First-principles data

DFT-r2SCAN run on ZnIn4N4S (#160), -2% biaxial strain in the (0001) plane finished: mean atomic volume = 15.9 Å³/atom
rVV10 run on Sr4SeSBr4 (#12) finished: mean atomic volume = 33.4 Å³/atom
MACE-MPA-0+D3(BJ) (machine-learned potential) run on Hg2MgZn3S4Se2 (Pm) finished: mean atomic volume = 23.0 Å³/atom
DFT-r2SCAN run on CsDySb2Te5 (Pnma) finished: mean atomic volume = 37.9 Å³/atom
PET-OMAD-S (machine-learned potential) run on Rb2SiH6 (#225) finished: mean atomic volume = 14.2 Å³/atom
DFT-r2SCAN run on intermetallic TaNi3Al2 (#123) finished: mean atomic volume = 12.5 Å³/atom
DFT-r2SCAN run on Li3Tl2Br5 (lithium thallium bromide) (#12) finished: mean atomic volume = 27.8 Å³/atom
DFT-r2SCAN run on NiSiSb (#14) finished: mean atomic volume = 17.1 Å³/atom
DFT (LDA) run on In3NAs2 (#44) finished: mean atomic volume = 22.9 Å³/atom
DFT-r2SCAN run on TiVO4 (Cmmm) finished: mean atomic volume = 10.1 Å³/atom
r2SCAN+U run on VSbO5 (C2/c) finished: mean atomic volume = 14.4 Å³/atom
DFT-r2SCAN run on Y4AuS3 (Cmmm) finished: mean atomic volume = 22.4 Å³/atom